Within r²SCAN+rVV10, orthorhombic copper germanium telluride [Imm2, No. 44] is found to have a DOS at E_F with SOC of 0.14 per eV per atom.
tetragonal Nb₃Rh₂Ir intermetallic [P4/mmm, No. 123] was studied in r2SCAN meta-GGA, where its DOS at E_F with SOC equals 0.80 per eV per atom and its cohesive energy including spin-orbit coupling equals 6.49 eV atom⁻¹.
orthorhombic SrCuMnTe₃ (strontium copper manganese telluride) [Cmcm, No. 63] was studied in r²SCAN+rVV10, where its DOS at E_F with SOC equals 0.42 per eV per atom.
Within r2SCAN meta-GGA, PdAg6Au12 [R-3] is found to have a DOS at E_F with SOC of 0.29 per eV per atom.
hexagonal Pd₂SnTe (palladium tin telluride) [P6̄m2, No. 187] was studied in r2SCAN meta-GGA, where its DOS at E_F with SOC equals 0.33 per eV per atom.
cubic ordered Zr₀.₅Ti₀.₅Ta₀.₅Nb₀.₅ [F4̄3m, No. 216] was studied in r2SCAN meta-GGA, where its DOS at E_F with SOC equals 1.26 per eV per atom and its cohesive energy including spin-orbit coupling equals 5.94 eV atom⁻¹.
triclinic PdAg₄Au₇ intermetallic [P1̄, No. 2] was studied in r2SCAN meta-GGA, where its DOS at E_F with SOC equals 0.26 per eV per atom.
monoclinic La₃ThPa₂N₆ (lanthanum thorium protactinium nitride) [C2/m, No. 12] was studied in r2SCAN meta-GGA, where its DOS at E_F with SOC equals 0.36 per eV per atom.
SrCu2Bi2 [P21/m] was studied in r²SCAN+rVV10, where its DOS at E_F with SOC equals 0.27 per eV per atom.
Within r2SCAN meta-GGA, tetragonal Ti₃PtO (titanium platinum oxide) [I4/mcm, No. 140] is found to have a DOS at E_F with SOC of 0.76 per eV per atom and a cohesive energy including spin-orbit coupling of 6.02 eV atom⁻¹.
cubic YAg₄Au intermetallic [F4̄3m, No. 216] was studied in r2SCAN meta-GGA, where its DOS at E_F with SOC equals 0.52 per eV per atom.
Within r2SCAN meta-GGA, ScPtGaSi [Amm2] is found to have a DOS at E_F with SOC of 0.27 per eV per atom.
monoclinic V₅Te₈ (vanadium telluride) [C2/m, No. 12] was studied in r²SCAN+rVV10, where its DOS at E_F with SOC equals 0.42 per eV per atom.
Within r2SCAN meta-GGA, filled skutterudite LaOs₄P₁₂ is found to have a DOS at E_F with SOC of 0.35 per eV per atom and a cohesive energy including spin-orbit coupling of 5.15 eV atom⁻¹.
Ca2PdAu3Zn4 [P-4m2] was studied in r2SCAN meta-GGA, where its DOS at E_F with SOC equals 0.39 per eV per atom.
Within r²SCAN+rVV10, orthorhombic Sr₂GaSnBi intermetallic [Pmmn, No. 59] is found to have a DOS at E_F with SOC of 0.25 per eV per atom.
CuNiIrS4 [Imma] was studied in r2SCAN meta-GGA, where its DOS at E_F with SOC equals 0.29 per eV per atom and its cohesive energy including spin-orbit coupling equals 4.28 eV atom⁻¹.
Within r2SCAN meta-GGA, tetragonal Ca₅Cu₂Sn intermetallic [I4/mcm, No. 140] is found to have a DOS at E_F with SOC of 0.41 per eV per atom.
orthorhombic Y₄SnTe₃ (yttrium tin telluride) [Cmmm, No. 65] was studied in r²SCAN+rVV10, where its DOS at E_F with SOC equals 0.36 per eV per atom.
Within r2SCAN meta-GGA, rhombohedral HfZrCN [R3m, No. 160] is found to have a DOS at E_F with SOC of 0.24 per eV per atom and a cohesive energy including spin-orbit coupling of 7.54 eV atom⁻¹.
Within r2SCAN meta-GGA, cubic YZrRuIr intermetallic [F4̄3m, No. 216] is found to have a DOS at E_F with SOC of 0.31 per eV per atom and a cohesive energy including spin-orbit coupling of 6.25 eV atom⁻¹.
Within r2SCAN meta-GGA, hexagonal Ta₂IrAl₃ intermetallic [P6₃/mmc, No. 194] is found to have a DOS at E_F with SOC of 0.50 per eV per atom and a cohesive energy including spin-orbit coupling of 6.02 eV atom⁻¹.
tetragonal ScMg₂Au intermetallic [P4mm, No. 99] was studied in r2SCAN meta-GGA, where its DOS at E_F with SOC equals 0.41 per eV per atom.
hexagonal CaAgBi intermetallic [P6̄2m, No. 189] was studied in r²SCAN+rVV10, where its DOS at E_F with SOC equals 0.01 per eV per atom.